DFT results

* PdSr4O6 (space group R-3c), at 600 K: r²SCAN phonon frequency below which 50% of the heat is carried for a grain size of 100 nm 75 1/cm, phonon frequency below which 90% of the heat is carried for a grain size of 100 nm 228 1/cm
* Cr3Ca2O8 (space group P-1), at 300 K: r2SCAN+U phonon frequency below which 50% of the heat is carried for a grain size of 100 nm 102 1/cm, phonon frequency below which 90% of the heat is carried for a grain size of 100 nm 244 1/cm
* AlGa2InO6 (space group C2/c), at 600 K: r²SCAN phonon frequency below which 50% of the heat is carried for a grain size of 100 nm 89 1/cm, phonon frequency below which 90% of the heat is carried for a grain size of 100 nm 233 1/cm
* Ca2MgFeC4O12 (space group P-1), at 600 K: r2SCAN+U phonon frequency below which 50% of the heat is carried for a grain size of 100 nm 82 1/cm, phonon frequency below which 90% of the heat is carried for a grain size of 100 nm 237 1/cm
* Cr2MgSe4 (space group Fd-3m), at 600 K: r²SCAN phonon frequency below which 50% of the heat is carried for a grain size of 100 nm 58 1/cm, phonon frequency below which 90% of the heat is carried for a grain size of 100 nm 122 1/cm
* Co2SeO3F2 (space group Pnma), at 300 K: r2SCAN+U phonon frequency below which 50% of the heat is carried for a grain size of 100 nm 71 1/cm, phonon frequency below which 90% of the heat is carried for a grain size of 100 nm 205 1/cm
* rhombohedral ScF3 (space group R-3c), at 300 K: r²SCAN phonon frequency below which 50% of the heat is carried for a grain size of 100 nm 177 1/cm, phonon frequency below which 90% of the heat is carried for a grain size of 100 nm 377 1/cm
* AlSrON (space group Pca21), at 300 K: r²SCAN phonon frequency below which 50% of the heat is carried for a grain size of 100 nm 89 1/cm, phonon frequency below which 90% of the heat is carried for a grain size of 100 nm 478 1/cm
* GeTeSe (space group P21/m), at 300 K: r2SCAN+rVV10 phonon frequency below which 50% of the heat is carried for a grain size of 100 nm 42 1/cm, phonon frequency below which 90% of the heat is carried for a grain size of 100 nm 108 1/cm
* Co(SO4)2 (space group C2/m), at 300 K: r2SCAN+U+rVV10 phonon frequency below which 50% of the heat is carried for a grain size of 100 nm 98 1/cm, phonon frequency below which 90% of the heat is carried for a grain size of 100 nm 347 1/cm
* GaBa4SbO8 (space group Cmmm), at 300 K: r²SCAN phonon frequency below which 50% of the heat is carried for a grain size of 100 nm 64 1/cm, phonon frequency below which 90% of the heat is carried for a grain size of 100 nm 319 1/cm
* NbGd3O7 (space group Pnma), at 300 K: r²SCAN phonon frequency below which 50% of the heat is carried for a grain size of 100 nm 68 1/cm, phonon frequency below which 90% of the heat is carried for a grain size of 100 nm 320 1/cm
* Ti3O3N2 (space group Cm), at 300 K: r²SCAN phonon frequency below which 50% of the heat is carried for a grain size of 100 nm 106 1/cm, phonon frequency below which 90% of the heat is carried for a grain size of 100 nm 290 1/cm
* CrSbO4 (space group Cmmm), at 300 K: r2SCAN+U phonon frequency below which 50% of the heat is carried for a grain size of 100 nm 159 1/cm, phonon frequency below which 90% of the heat is carried for a grain size of 100 nm 325 1/cm
* Sr2BaGe3O9 (space group P-1), at 300 K: r²SCAN phonon frequency below which 50% of the heat is carried for a grain size of 100 nm 50 1/cm, phonon frequency below which 90% of the heat is carried for a grain size of 100 nm 200 1/cm
* PdNiO3 (space group R-3), at 600 K: r2SCAN+U phonon frequency below which 50% of the heat is carried for a grain size of 100 nm 107 1/cm, phonon frequency below which 90% of the heat is carried for a grain size of 100 nm 212 1/cm
* In2ZnTe3S (space group P1), at 300 K: r2SCAN+rVV10 phonon frequency below which 50% of the heat is carried for a grain size of 100 nm 36 1/cm, phonon frequency below which 90% of the heat is carried for a grain size of 100 nm 63 1/cm
* Ca2BN2H (space group Pnma), at 300 K: r²SCAN phonon frequency below which 50% of the heat is carried for a grain size of 100 nm 100 1/cm, phonon frequency below which 90% of the heat is carried for a grain size of 100 nm 215 1/cm
* TiSnP2O8 (space group P21/m), at 600 K: r²SCAN phonon frequency below which 50% of the heat is carried for a grain size of 100 nm 76 1/cm, phonon frequency below which 90% of the heat is carried for a grain size of 100 nm 423 1/cm
* open-framework Si (Si24), at 300 K: r²SCAN phonon frequency below which 90% of the heat is carried for a grain size of 100 nm 257 1/cm
* PbNi(SeO3)2 (space group Cmc21), at 300 K: r2SCAN+U phonon frequency below which 50% of the heat is carried for a grain size of 100 nm 51 1/cm, phonon frequency below which 90% of the heat is carried for a grain size of 100 nm 274 1/cm
* TiLaAsO2 (space group Cmcm), at 300 K: r²SCAN phonon frequency below which 50% of the heat is carried for a grain size of 100 nm 99 1/cm, phonon frequency below which 90% of the heat is carried for a grain size of 100 nm 220 1/cm
* Bi2TmO4Cl (space group P4/mmm), at 300 K: r²SCAN phonon frequency below which 50% of the heat is carried for a grain size of 100 nm 75 1/cm, phonon frequency below which 90% of the heat is carried for a grain size of 100 nm 335 1/cm
* Mn3As2O8 (space group P21/c), at 300 K: r2SCAN+U phonon frequency below which 50% of the heat is carried for a grain size of 100 nm 77 1/cm, phonon frequency below which 90% of the heat is carried for a grain size of 100 nm 249 1/cm